Calculated properties

Compound, Space group, Theory, Result
ZnMn₂Cl₆ (zinc manganese chloride), C2/c, r²SCAN+U+rVV10, unit cell volume 821.9 Å³; number of formula units Z 4; volume per atom 22.83 Å³
Ni-Pd-Zn compound NiPd₂Zn, Fm3̄m, LAK, unit cell volume (16 atoms) 230.7 Å³; volume per atom 14.42 Å³
SrZn₂SnSi (strontium zinc tin silicide), I4mm, DFT (PBEsol), unit cell volume (Z = 2) 211.8 Å³
Y₆In₃O₂ (yttrium indium oxide), I4/mmm, r²SCAN+rVV10, conventional cell volume (22 atoms) 535.3 Å³; volume per atom 24.33 Å³
Cu₂ZnSnS₂Se₂, Fmm2, BEEF-vdW, unit cell volume (32 atoms) 725.2 Å³; volume per atom 22.66 Å³
ordered Ta₁.₅Nb₁.₅Pt, R32, MACE-MPA-0 (machine-learned potential), unit cell volume (hexagonal axes) 415.0 Å³; number of atoms in the cell 24
GaB₃Sb₂As₂, Cm, r2SCAN meta-GGA, unit cell volume (16 atoms) 288.7 Å³
zinc-blende ZnS, F4̄3m, MS-PBEl, unit cell volume 161.4 Å³; number of formula units Z 4
ScLaAl₂Si₂ (scandium lanthanum aluminum silicide), P3̄m1, DFT (PBEsol), unit-cell volume (Z = 1) 118.4 Å³
SnSi₅ (tin silicide), Imm2, SCAN+rVV10, unit cell volume (Z = 2) 263.2 Å³; volume per atom 21.93 Å³
scandium tantalate, C2/c, rev-vdW-DF2, cell volume V 266.2 Å³; number of formula units Z 4; volume per atom 11.09 Å³
2H-tin disulfide, -, revPBE+D3(BJ), conventional cell volume (3 atoms) 64.78 Å³
Ba₃Ti₂SnO₉ (barium titanium tin oxide), Cm, DFT (PBE), conventional cell volume (30 atoms) 407.1 Å³
Sc₃V₃N₈ (scandium vanadium nitride), P6̄, DFT (PBE), conventional cell volume (Z = 1) 205.3 Å³
MAX-phase V₂GaC, -, r²SCAN+SOC, conventional cell volume 94.24 Å³; number of formula units Z 2
xenotime yttrium phosphate, I4₁/amd, r²SCAN0, volume of the unit cell 283.2 Å³; number of atoms in the cell 24
Be2Sn2PAs3, C2, DFT (PBEsol), volume of the unit cell (16 atoms) 340.3 Å³
TaNbO5, Pmc21, PET-OMat-S (machine-learned potential), unit cell volume (Z = 2) 179.7 Å³
KIn₄Cl₅ (potassium indium chloride), P1̄, r²SCAN+rVV10, unit cell volume 605.6 Å³; number of atoms in the cell 20
RuCoNi₂Si₈ (ruthenium cobalt nickel silicide), R3̄m, MACE-MPA-0 (machine-learned potential), "unit cell volume (hexagonal axes, 36 atoms) 494.0 Å³"
Tl-In-Bi compound TlInBi, P6₃/mmc, r2SCAN meta-GGA, unit cell volume 180.4 Å³; number of atoms in the cell 6
Pt-Ag compound PtAg₅, P6̄2m, PET-OMAD-S (machine-learned potential), volume of the unit cell (Z = 1) 97.75 Å³
CoAuP (cobalt gold phosphide), P4/nmm, r²SCAN+rVV10, unit-cell volume (Z = 2) 82.61 Å³
KBaP (potassium barium phosphide), F4̄3m, r²SCAN+rVV10, volume of the unit cell (12 atoms) 438.4 Å³; volume per atom 36.53 Å³